Calculated properties

At the r2SCAN meta-GGA level, In3Pd2Sc3 [No. 189] shows a bulk modulus B of 93 GPa.
According to r2SCAN meta-GGA, Al2Ag2S2TeSe [No. 1] has a bulk modulus B of 59 GPa.